Simulation summary

We ran r2SCAN on a neutral silver vacancy (V<sub>Ag</sub>) in 4H hexagonal elemental silver (Wyckoff 2a, (x, y, z) = (0, 0, 0), Ag-rich chemical potentials) and found that its defect formation energy (no ionic relaxation) is 0.87 eV and its change in total magnetic moment is 0.0 μB. When FrHgPo in Immm is calculated with r2SCAN+rVV10 shifted to the HSE06 gap, the calculated offset of the absorption onset above the band gap is 0.00 eV, the absorption coefficient at 589 nm from direct transitions is 25 per μm and the photovoltaic efficiency limit of a 0.5 μm film from direct optical transitions is 8.2 %. We ran r2SCAN on the Ti-Mn-Co-Rh compound TiMnCoRh in F-43m and found that its DOS at E<sub>F</sub> is 0.39 per eV per atom. When Na<sub>2</sub>SnICl<sub>3</sub> in Amm2 is calculated with HSE06, the Na<sub>2</sub>SnI<sub>4</sub>–Na<sub>2</sub>SnCl<sub>4</sub> mixing energy (Cmmm endmembers as reference) is -1.252 meV per atom. We ran r2SCAN on cesium copper oxide (CsCu<sub>3</sub>O<sub>2</sub>) in P-3m1 (for T = 300 K) and found that its κ<sub>ph</sub> is 1.3 W/(m·K), its isotopically pure lattice thermal conductivity is 1.3 W/(m·K), its polycrystalline lattice thermal conductivity (100 nm grain size) is 1.2 W/(m·K), its lattice thermal diffusivity is 0.76 mm²/s, its volumetric heat capacity at constant volume is 1.67 MJ/(m³ K) and its heat-capacity-weighted anharmonic phonon linewidth as a percentage of frequency is 3.8. When sodium silver protactinium bromide (Na<sub>2</sub>AgPaBr<sub>8</sub>) in P2/m is calculated with r2SCAN+rVV10, the effective mass of holes in the [101] direction is 0.96 m_e and the hole effective mass along the b axis is 1.3 m_e. When the Sr-Mg-In compound Sr<sub>2</sub>Mg<sub>3</sub>In<sub>4</sub> in Cmce is calculated with r2SCAN, the width of the photon-energy range with hyperbolic dispersion is 0.00 eV and the absorptive part ε<sub>2</sub> of the interband dielectric function averaged from 800 to 2500 nm is 48. When the Ti-Ru-Al compound TiRu<sub>5</sub>Al<sub>4</sub> in P4/mmm is calculated with PBEsol, the mean atomic volume is 13.4 Å³/atom. We ran r2SCAN on yttrium bismuth oxide (YBiO<sub>4</sub>) in C2/c (for T = 300 K) and found that its cutoff frequency for 50% of the phonon heat transport is 58 cm^-1 and its cutoff frequency for 90% of the phonon heat transport is 251 cm^-1. We ran HSE06 on Sn<sub>4</sub>S<sub>2</sub>SeTe in P4mm and found that its calculated band gap E<sub>g</sub> is 0.18 eV. When K<sub>5</sub>PdO<sub>2</sub>I in P4/mmm is calculated with r2SCAN, the r²SCAN bandgap excluding SOC is 0.74 eV. When ytterbium palladium hydride (YbPdH<sub>3</sub>) in Pm-3m is calculated with r2SCAN, the ω<sub>p</sub> is 4.4 eV, the root-mean-square Fermi velocity is 0.58 ×10⁶ m/s, the ω<sub>log</sub> is 56 meV, the λ-weighted rms phonon frequency √⟨ω²⟩ is 83 meV, the λ⟨(ħω)²⟩ is 1600 meV² and the phonon energy at which the cumulative electron-phonon coupling λ(ω) reaches half its total is 82 meV. When Ti on Al's site in amorphous LaAlO3 (mean over sites, Fermi level at the valence band's top, against ω-Ti and fcc Al) is calculated with r2SCAN (remark: the same calculation in HSE06 failed its lab check; a learned potential made the glass), the defect formation energy E<sub>f</sub> in the +1 charge state is -2.11 eV, the defect formation energy E<sub>f</sub> in the 0 charge state is 0.84 eV and the defect formation energy E<sub>f</sub> in the -1 charge state is 4.72 eV. We ran r2SCAN on the Sc-Co-Cu compound Sc<sub>5</sub>Co<sub>2</sub>Cu in I4/mcm and found that its total magnetic moment per atom is 0.05 μB/atom. We ran r2SCAN+U on the (100) surface of AgCrF4 in P21/c (ending in half a plane of Ag over F) and found that its perpendicular relaxation of the outermost silver atoms away from the slab's central plane is -0.61 angstrom. We ran r2SCAN+rVV10 on PrK2Cl5 in #62 and found that its effective electron mass in the a direction is 1.9 m_e, its conduction-band effective mass along b is 4.3 m_e and its m<sub>e</sub>* along c is 7.9 m_e. We ran r2SCAN on the Y-Mg-Ga compound Y<sub>5</sub>Mg<sub>4</sub>Ga in P4/mmm and found that its width of the photon-energy range with hyperbolic dispersion is 0.00 eV and its absorptive part ε<sub>2</sub> of the interband dielectric function averaged from 800 to 2500 nm is 28. We ran r2SCAN+D3(BJ) on cesium lutetium telluride (CsLuTe<sub>2</sub>) in R-3m and found that its mean atomic volume is 37.6 Å³/atom. When As<sub>3</sub>Se<sub>4</sub> in R-3m is calculated with rVV10, the calculated band gap E<sub>g</sub> is 0.00 eV. We ran r2SCAN+rVV10 on rubidium lithium protactinium telluride (Rb<sub>3</sub>LiPa<sub>2</sub>Te<sub>6</sub>) in C2/m and found that its centre of gravity of the occupied Te 5s states with respect to the top of the valence band is -10.61 eV, its number of 5p electrons per tellurium atom in filled states is 4.7 and its centre of gravity of the occupied Te 5p states with respect to the top of the valence band is -2.24 eV. We ran r2SCAN on the Sc-Ru-Al compound Sc<sub>8</sub>Ru<sub>2</sub>Al in Imm2 and found that its absorptive part ε<sub>2</sub> of the interband dielectric function averaged from 800 to 2500 nm is 33. We ran r2SCAN on Lu<sub>2</sub>TeH<sub>4</sub> in R-3m and found that its mean atomic volume is 12.8 Å³/atom. We ran r2SCAN+rVV10 on the Mn-Sn-Al compound Mn<sub>3</sub>Sn<sub>2</sub>Al in Cmmm (remark: not the ground state) and found that its formation energy from the elements is -0.03 eV/atom. We ran LDA on aluminum at the platinum position (Al<sub>Pt</sub>) in Y-Pt compound Y<sub>2</sub>Pt in Pnma (site fraction 1/8) and found that its density of electronic states g(E) within roughly 0.4 eV on either side of the Fermi level is 0.956 states/eV per atom.